{"formula": "Ba1 Fe1 Ir1 O6", "sg": "P312, #149", "xc": "r2SCAN+U", "mean atoms-in-molecules (AIM) charge on Ba [e]": 1.71, "mean atoms-in-molecules (AIM) charge on Fe [e]": 1.93, "mean atoms-in-molecules (AIM) charge on Ir [e]": 2.40, "mean atoms-in-molecules (AIM) charge on O [e]": -1.01}
{"formula": "ZrSnS4", "sg": "C2/m", "xc": "r2SCAN+rVV10", "mean atoms-in-molecules (AIM) charge on Zr [e]": 2.22, "mean atoms-in-molecules (AIM) charge on Sn [e]": 1.70, "mean atoms-in-molecules (AIM) charge on S [e]": -0.98}
{"formula": "vanadium dioxide", "sg": "Cc, #9", "xc": "r2SCAN+U", "mean atoms-in-molecules (AIM) charge on V [e]": 2.21, "mean atoms-in-molecules (AIM) charge on O [e]": -1.11}
{"formula": "As1 Ba2 Cu1 P1", "sg": "Cmc21, #36", "xc": "r2SCAN+rVV10", "mean atoms-in-molecules (AIM) charge on Ba [e]": 1.31, "mean atoms-in-molecules (AIM) charge on Cu [e]": 0.01, "mean atoms-in-molecules (AIM) charge on As [e]": -1.32, "mean atoms-in-molecules (AIM) charge on P [e]": -1.31}
{"formula": "Al3 Cu1 Ti6", "sg": "P21/m, #11", "xc": "DFT (r2SCAN)", "mean atoms-in-molecules (AIM) charge on Ti [e]": 0.64, "mean atoms-in-molecules (AIM) charge on Cu [e]": -1.13, "mean atoms-in-molecules (AIM) charge on Al [e]": -0.91}
{"formula": "CsNaSi2O5", "sg": "Pna21", "xc": "DFT (r2SCAN)", "mean atoms-in-molecules (AIM) charge on Cs [e]": 0.88, "mean atoms-in-molecules (AIM) charge on Na [e]": 0.89, "mean atoms-in-molecules (AIM) charge on Si [e]": 3.32, "mean atoms-in-molecules (AIM) charge on O [e]": -1.68}
{"formula": "C6H14N8O4", "sg": "P21/c, #14", "xc": "r2SCAN+rVV10", "mean atoms-in-molecules (AIM) charge on C [e]": 1.19, "mean atoms-in-molecules (AIM) charge on H [e]": 0.48, "mean atoms-in-molecules (AIM) charge on O [e]": -1.27, "mean atoms-in-molecules (AIM) charge on N [e]": -1.10}
{"formula": "In2 O1 Y4", "sg": "P21/m, #11", "xc": "DFT (r2SCAN)", "mean atoms-in-molecules (AIM) charge on Y [e]": 1.53, "mean atoms-in-molecules (AIM) charge on In [e]": -2.31, "mean atoms-in-molecules (AIM) charge on O [e]": -1.49}
{"formula": "C13H8AgF3N4O3S2", "sg": "P-1, #2", "xc": "r2SCAN+rVV10", "mean atoms-in-molecules (AIM) charge on F [e]": -0.68}
{"formula": "La2 Pt1 Sn1", "sg": "Amm2, #38", "xc": "DFT (r2SCAN)", "mean atoms-in-molecules (AIM) charge on La [e]": 1.45, "mean atoms-in-molecules (AIM) charge on Pt [e]": -1.68, "mean atoms-in-molecules (AIM) charge on Sn [e]": -1.22}
{"formula": "As1 Pd3 Sb2 Sr2", "sg": "Immm, #71", "xc": "DFT (r2SCAN)", "mean atoms-in-molecules (AIM) charge on Sr [e]": 1.44, "mean atoms-in-molecules (AIM) charge on Pd [e]": -0.58, "mean atoms-in-molecules (AIM) charge on Sb [e]": -0.13, "mean atoms-in-molecules (AIM) charge on As [e]": -0.88}
{"formula": "Cr1 Rh2 Sn1", "sg": "P4/mmm, #123", "xc": "DFT (r2SCAN)", "mean atoms-in-molecules (AIM) charge on Rh [e]": -0.75, "mean atoms-in-molecules (AIM) charge on Cr [e]": 0.91, "mean atoms-in-molecules (AIM) charge on Sn [e]": 0.60}
{"formula": "Br1 Sb1 Se2 Sn1", "sg": "P21/m, #11", "xc": "r2SCAN+rVV10", "mean atoms-in-molecules (AIM) charge on Sn [e]": 0.96, "mean atoms-in-molecules (AIM) charge on Sb [e]": 1.10, "mean atoms-in-molecules (AIM) charge on Se [e]": -0.77, "mean atoms-in-molecules (AIM) charge on Br [e]": -0.53}
{"formula": "Y2Ni4PtGe3", "sg": "P-4m2", "xc": "DFT (r2SCAN)", "mean atoms-in-molecules (AIM) charge on Y [e]": 1.79, "mean atoms-in-molecules (AIM) charge on Ni [e]": -0.39, "mean atoms-in-molecules (AIM) charge on Pt [e]": -1.01, "mean atoms-in-molecules (AIM) charge on Ge [e]": -0.33}
{"formula": "Au3 Ba1 In3", "sg": "Pmmn, #59", "xc": "DFT (r2SCAN)", "mean atoms-in-molecules (AIM) charge on Ba [e]": 1.33, "mean atoms-in-molecules (AIM) charge on Au [e]": -0.91, "mean atoms-in-molecules (AIM) charge on In [e]": 0.47}
{"formula": "Al4 Co1 Pt3 Y2", "sg": "P-4m2, #115", "xc": "DFT (r2SCAN)", "mean atoms-in-molecules (AIM) charge on Y [e]": 1.81, "mean atoms-in-molecules (AIM) charge on Co [e]": -1.18, "mean atoms-in-molecules (AIM) charge on Pt [e]": -3.23, "mean atoms-in-molecules (AIM) charge on Al [e]": 1.81}
{"formula": "RbK3In2I6", "sg": "C2/m", "xc": "r2SCAN+rVV10", "mean atoms-in-molecules (AIM) charge on Rb [e]": 0.81, "mean atoms-in-molecules (AIM) charge on K [e]": 0.82, "mean atoms-in-molecules (AIM) charge on In [e]": 0.64, "mean atoms-in-molecules (AIM) charge on I [e]": -0.76}
{"formula": "Ba3 In3 Pt1 Sn2", "sg": "P-62m, #189", "xc": "DFT (r2SCAN)", "mean atoms-in-molecules (AIM) charge on Ba [e]": 1.19, "mean atoms-in-molecules (AIM) charge on Pt [e]": -1.32, "mean atoms-in-molecules (AIM) charge on In [e]": -0.01, "mean atoms-in-molecules (AIM) charge on Sn [e]": -1.10}
{"formula": "Nb4 Rh1 Ta3", "sg": "P4/mmm, #123", "xc": "DFT (r2SCAN)", "mean atoms-in-molecules (AIM) charge on Ta [e]": -0.05, "mean atoms-in-molecules (AIM) charge on Nb [e]": 0.35, "mean atoms-in-molecules (AIM) charge on Rh [e]": -1.25}
{"formula": "Cs2 Ge1 P2", "sg": "Ibam, #72", "xc": "r2SCAN+rVV10", "mean atoms-in-molecules (AIM) charge on Cs [e]": 0.75, "mean atoms-in-molecules (AIM) charge on Ge [e]": 0.66, "mean atoms-in-molecules (AIM) charge on P [e]": -1.07}
{"formula": "Ag2 F8 Rb1 Ti1", "sg": "P-1, #2", "xc": "DFT (r2SCAN)", "mean atoms-in-molecules (AIM) charge on Rb [e]": 0.92, "mean atoms-in-molecules (AIM) charge on Ag [e]": 1.05, "mean atoms-in-molecules (AIM) charge on Ti [e]": 2.54, "mean atoms-in-molecules (AIM) charge on F [e]": -0.69}
{"formula": "Nb1 Pd1 S2", "sg": "P63/mmc, #194", "xc": "DFT (r2SCAN)", "mean atoms-in-molecules (AIM) charge on Pd [e]": 0.18, "mean atoms-in-molecules (AIM) charge on Nb [e]": 1.56, "mean atoms-in-molecules (AIM) charge on S [e]": -0.87}
{"formula": "Ga9 In3 Sn2", "sg": "Immm, #71", "xc": "DFT (r2SCAN)", "mean atoms-in-molecules (AIM) charge on In [e]": 0.30, "mean atoms-in-molecules (AIM) charge on Ga [e]": -0.10, "mean atoms-in-molecules (AIM) charge on Sn [e]": 0.01}
{"formula": "F6 Ir1 Ni1", "sg": "P-31c, #163", "xc": "r2SCAN+U", "mean atoms-in-molecules (AIM) charge on Ni [e]": 1.55, "mean atoms-in-molecules (AIM) charge on Ir [e]": 2.20, "mean atoms-in-molecules (AIM) charge on F [e]": -0.62}
{"formula": "Sr2AgZn3Ge4", "sg": "P-4m2", "xc": "DFT (r2SCAN)", "mean atoms-in-molecules (AIM) charge on Sr [e]": 1.40, "mean atoms-in-molecules (AIM) charge on Ag [e]": -0.33, "mean atoms-in-molecules (AIM) charge on Zn [e]": 0.05, "mean atoms-in-molecules (AIM) charge on Ge [e]": -0.65}
{"formula": "Au1 Nb4", "sg": "Fmmm, #69", "xc": "DFT (r2SCAN)", "mean atoms-in-molecules (AIM) charge on Nb [e]": 0.20, "mean atoms-in-molecules (AIM) charge on Au [e]": -0.82}
{"formula": "Cu1 Ge4 Rh3 Y2", "sg": "P-4m2, #115", "xc": "DFT (r2SCAN)", "mean atoms-in-molecules (AIM) charge on Y [e]": 1.78, "mean atoms-in-molecules (AIM) charge on Rh [e]": -1.03, "mean atoms-in-molecules (AIM) charge on Cu [e]": -0.12, "mean atoms-in-molecules (AIM) charge on Ge [e]": -0.09}
{"formula": "Ga1 I6 In2 Tl3", "sg": "C2/m, #12", "xc": "r2SCAN+rVV10", "mean atoms-in-molecules (AIM) charge on Tl [e]": 0.58, "mean atoms-in-molecules (AIM) charge on In [e]": 0.63, "mean atoms-in-molecules (AIM) charge on Ga [e]": 0.57, "mean atoms-in-molecules (AIM) charge on I [e]": -0.59}
{"formula": "Al3 Rh1 Ru2", "sg": "P4/mmm, #123", "xc": "DFT (r2SCAN)", "mean atoms-in-molecules (AIM) charge on Ru [e]": -2.16, "mean atoms-in-molecules (AIM) charge on Rh [e]": -1.91, "mean atoms-in-molecules (AIM) charge on Al [e]": 2.08}
{"formula": "HfPt6Sb", "sg": "P4/mmm", "xc": "DFT (r2SCAN)", "mean atoms-in-molecules (AIM) charge on Hf [e]": 2.02, "mean atoms-in-molecules (AIM) charge on Pt [e]": -0.49, "mean atoms-in-molecules (AIM) charge on Sb [e]": 0.92}
{"formula": "Ga4 Sc3", "sg": "I4/mmm, #139", "xc": "DFT (r2SCAN)", "mean atoms-in-molecules (AIM) charge on Sc [e]": 1.44, "mean atoms-in-molecules (AIM) charge on Ga [e]": -1.08}
{"formula": "Al1 Nb1", "sg": "P21/m, #11", "xc": "DFT (r2SCAN)", "mean atoms-in-molecules (AIM) charge on Nb [e]": 0.02, "mean atoms-in-molecules (AIM) charge on Al [e]": -0.02}